rubidium beryllium arsenide (Rb4BeAs2) (R-3m, no. 166)
functional: DD-PBE0+SOC
calculated E_g (direct): 1.975 eV

barium iron tungsten oxide (Ba5Fe3W2O15) (C2/m, no. 12)
functional: HSE06
magnitude of the largest Fe magnetic moment within atomic spheres: 3.98 μB
magnitude of the largest O magnetic moment within atomic spheres: 0.13 μB

EuBe8As2P4 (Immm, no. 71)
functional: r²SCAN+rVV10
atomic volume: 14.6 Å^3/atom

magnesium hafnium nitride (MgHfN2) (Pnma, no. 62)
functional: HSE06
electronic contribution to the dielectric constant: 5.49
refractive index (RI): 2.34
birefringence: 0.194
sub-gap reflectivity R: 0.161
α_el: 7.43 Å³ per formula unit

KVO2(SeO4)·3H2O (P21, no. 4)
functional: HSE06
calculated bandgap: 4.60 eV

Mn6O11F (Cm, no. 8)
functional: r²SCAN+U
m_e* along b: 0.38 mₑ
m_e* (16° from [001]): 0.93 mₑ
effective mass of conduction electrons along a direction inclined 16° to the reciprocal lattice vector a*: 3.4 mₑ

magnesium tungsten nitride (Mg3WN4) (Pmn21, no. 31)
functional: r2SCAN
remark: signs depend on the cell's orientation
electronic term of the EO tensor element r13: -0.67 pm/V
electronic term of the EO tensor element r51: -0.65 pm/V
electronic term of the EO tensor element r33: 0.17 pm/V
electronic term of the EO tensor element r42: -0.63 pm/V
electronic term of the EO tensor element r23: -0.68 pm/V

LaMgPd2Ge2 (P-3m1)
functional: r2SCAN
G: 42.9 GPa
E-modulus: 113 GPa
ν: 0.31
density: 7.40 g/cm3
bulk modulus: 99.0 GPa
universal anisotropy index A^U: 1.2

cubic perovskite BaMoO3
functional: PBEsol
G: 98 GPa
E-modulus: 253 GPa
experiment: shear modulus 94 GPa (cubic perovskite)

hafnium gold aluminum nitride (Hf4AuAlN2) (P-6m2, no. 187)
functional: r2SCAN
wavelength of the dip in reflectivity: 540 nm
reflectance at the dip: 48 %

K2IrTa3O12 (R-3m)
functional: r2SCAN
g(E_F): 0.29 per eV per atom

Mg2CdSeS2 (Cmc21, no. 36), N(S)
functional: HSE06
(0/-) charge transition level above the VBM: 0.84 eV
(0/-) charge transition level below the CBM: 2.60 eV

Tl2Np2ZrSe6 (C2/m)
functional: r²SCAN+rVV10
m_e* along b: 0.23 mₑ
m_e* at 3° from a: 0.81 mₑ
m_e* at 3° from the ab-plane normal: 2.6 mₑ

Tl2ReCl5F (I4mm, no. 107)
functional: r²SCAN+rVV10
minimum rhenium–fluorine bond distance d_min: 1.95 Å
minimum rhenium–chlorine bond distance d_min: 2.34 Å
minimum thallium–chlorine bond distance d_min: 3.37 Å

UPtSn (F-43m)
functional: HSE06
calculated min. direct gap: 0.66 eV

Ni-Al compound NiAl5 (P4/mmm, no. 123), (110) surface, 7.9 Å thick film
functional: PBEsol
remark: doubtful
DOS near E_F (about ±0.2 eV): 0.454 states/eV per atom

La6As3P2O (C2/m, no. 12)
functional: r²SCAN+rVV10
arsenic 4p occupation number per atom: 3.7
band center ε_4p − E_F of occupied As states: -2.15 eV
phosphorus 3p occupation number per atom: 3.8
band center ε_3p − E_F of occupied P states: -2.34 eV
oxygen 2p occupation number per atom: 4.9
band center ε_2p − E_F of occupied O states: -3.98 eV

barium uranium zirconium oxide (BaUZrO6) (P-31c, no. 163)
functional: r2SCAN
electric field gradient (EFG) V_zz at barium nuclei: -2.60 ×10²¹ V/m²
Ba quadrupolar asymmetry parameter η_Q: 0.00
unsigned quadrupole coupling constant (QCC) of Ba: 14.8 MHz
highest ν_NQR(Ba): 7.40 MHz
electric field gradient (EFG) V_zz at uranium nuclei: 32.2 ×10²¹ V/m²
U quadrupolar asymmetry parameter η_Q: 0.00

nickel protactinium tin sulfide (NiPaSn2S5) (Cmc21, no. 36)
functional: r²SCAN+rVV10
average atomic basin volume of nickel from Bader analysis: 12.6 Å3
average atomic basin volume of protactinium from Bader analysis: 18.8 Å3
average atomic basin volume of tin from Bader analysis: 23.7 Å3
average atomic basin volume of sulfur from Bader analysis: 26.6 Å3

CeAl (Cmcm)
functional: r2SCAN
average Ce Bader charge: 0.92 e
average Al Bader charge: -0.92 e

LiRa2AmO6 (Fm-3m)
functional: r2SCAN
m_e*: 50.00 mₑ

Ho-Ir-In compound HoIrIn (P-62m, no. 189)
functional: r2SCAN
absorption cross section per unit volume of a small sphere in water from 400 to 700 nm: 15 μm²/μm³
absorption cross section per unit volume of a small sphere in water from 700 to 1350 nm: 5.4 μm²/μm³

hafnium nickel silicide (Hf3Ni2Si4) (C2/m, no. 12)
functional: r2SCAN
DOS at E_F with SOC: 0.32 per eV per atom
E_coh (SOC): 5.88 eV per atom

InS (Pnnm)
functional: r2SCAN
G: 20 GPa
E-modulus: 47 GPa

Sc-Mg-Zn compound ScMgZn4 (P6/mmm, no. 191)
functional: r2SCAN
unscreened free-electron (Drude) plasma energy: 5.99 eV
minimum principal-axis bare plasma energy ħω_p,min: 5.58 eV
energy of the lowest-lying plasmon: 13.36 eV
negative of the ratio of the real to the imaginary part of the permittivity at 633 nm: 0.21
absorptance averaged over the solar spectrum in the opaque limit: 38 %
daylight transmittance of a 10 nm film: 31 %

HfGeS (P4/nmm, no. 129)
functional: r2SCAN
electric field gradient (EFG) V_zz at hafnium nuclei: -9.16 ×10²¹ V/m²
Hf quadrupolar asymmetry parameter η_Q: 0.00
unsigned quadrupole coupling constant (QCC) of Hf: 746 MHz
highest ν_NQR(Hf): 160 MHz
electric field gradient (EFG) V_zz at germanium nuclei: -13.1 ×10²¹ V/m²
Ge quadrupolar asymmetry parameter η_Q: 0.00

wolframite InTaO4 (P2/c), interstitial In
functional: HSE06
(3+/+) charge transition level above the VBM: 3.83 eV
(3+/+) charge transition level below the CBM: 1.47 eV

Sr2MgAg3Bi4 (P-4m2)
functional: r²SCAN+rVV10
unsigned quadrupole coupling constant (QCC) of Mg: 1.86 MHz
highest ν_NQR(Mg): 0.559 MHz

Ba3AgSi2O8 (C2/m)
functional: r2SCAN
m_e*: 4.90 mₑ

MoN on Ge(111)
functional: r²SCAN with HSE06 band edges
remark: this method failed its lab check
Schottky barrier height for electrons: 0.75 eV
Schottky barrier height for holes: -0.10 eV

MnRh2O6 (P42/mnm)
functional: r²SCAN+U
g(E_F): 0.18 per eV per atom

Sr-Zn-In compound Sr3ZnIn (Cmcm, no. 63)
functional: r2SCAN
unsigned quadrupole coupling constant (QCC) of In: 47.4 MHz
highest ν_NQR(In): 7.86 MHz